Computed values

Q: What does r2SCAN give for La₄Y₃In₄ (space group Immm, No. 71)?
A: The elastic constant C44 is 30.6 GPa, the elastic constant C55 is 18.0 GPa and the elastic constant C66 is 21.1 GPa.

Q: What does r2SCAN+U give for Mg₂HfVO₆ (space group P1, No. 1)?
A: The elastic constant C44 is 97.5 GPa, the elastic constant C55 is 87.3 GPa, the elastic constant C66 is 96.8 GPa, the elastic constant C14 is 2.6 GPa, the elastic constant C15 is -17.5 GPa and the elastic constant C16 is 6.3 GPa.

Task: estimate the r2SCAN result for Sr₃In(BO₃)₃ (space group R3̄, No. 148).
Answer: elastic constant C11 136 GPa, elastic constant C12 51.8 GPa, elastic constant C13 60.9 GPa, elastic constant C33 201 GPa, elastic constant C44 49.5 GPa and elastic constant C14 -2.1 GPa

Q: What does r2SCAN+rVV10 give for Nb₂O₅ (space group P2₁/m, No. 11)?
A: The elastic constant C11 is 200 GPa, the elastic constant C12 is 61.4 GPa, the elastic constant C13 is 15.9 GPa, the elastic constant C22 is 270 GPa, the elastic constant C23 is 11.7 GPa and the elastic constant C33 is 48.8 GPa.

Q: What does r2SCAN+U give for MnFeV₄O₁₂ (space group C2, No. 5)?
A: The elastic constant C44 is 22.1 GPa, the elastic constant C55 is 29.2 GPa, the elastic constant C66 is 25.3 GPa, the elastic constant C15 is -3.2 GPa, the elastic constant C25 is -5.9 GPa and the elastic constant C35 is -1.3 GPa.

Q: What does r2SCAN give for La₂Ru₂Ir₃B₄ (space group Fmmm, No. 69)?
A: The elastic constant C44 is 84.0 GPa, the elastic constant C55 is 108 GPa and the elastic constant C66 is 101 GPa.

Q: What does r2SCAN give for Sc4Co2Rh (space group R-3m)?
A: The elastic constant C11 is 145 GPa, the elastic constant C12 is 51.2 GPa, the elastic constant C13 is 62.7 GPa, the elastic constant C33 is 124 GPa, the elastic constant C44 is 64.2 GPa and the elastic constant C14 is 24.8 GPa.

Task: estimate the r2SCAN result for Sr2Pd6As (space group C2/m).
Answer: elastic constant C44 21.5 GPa, elastic constant C55 37.4 GPa, elastic constant C66 33.4 GPa, elastic constant C15 4.1 GPa, elastic constant C25 -2.8 GPa and elastic constant C35 6.1 GPa

Q: What does r2SCAN give for BaIn(BF₄)F₂ (space group P1, No. 1)?
A: The elastic constant C24 is -1.5 GPa, the elastic constant C25 is 1.8 GPa, the elastic constant C26 is -0.6 GPa, the elastic constant C34 is -0.3 GPa, the elastic constant C35 is 0.7 GPa and the elastic constant C36 is 1.2 GPa.

Q: What does r2SCAN+rVV10 give for BaSiP2 (space group C2/c)?
A: The elastic constant C44 is 33.7 GPa, the elastic constant C55 is 33.8 GPa, the elastic constant C66 is 50.0 GPa, the elastic constant C15 is 0.2 GPa, the elastic constant C25 is 0.3 GPa and the elastic constant C35 is 0.1 GPa.

Q: What does r2SCAN give for Ba₃W₂O₉ (space group R3̄m, No. 166)?
A: The elastic constant C11 is 222 GPa, the elastic constant C12 is 72.8 GPa, the elastic constant C13 is 60.0 GPa, the elastic constant C33 is 167 GPa, the elastic constant C44 is 50.7 GPa and the elastic constant C14 is -13.4 GPa.

Task: estimate the r2SCAN result for Nd2NCl3 (space group Pbcn).
Answer: elastic constant C44 11.9 GPa, elastic constant C55 18.1 GPa and elastic constant C66 35.9 GPa